DFT results

Mg1 O4 Sc2 (space group No. 160) by r2SCAN => hole self-trapping energy 0.77 eV, self-trapped hole level depth 2.08 eV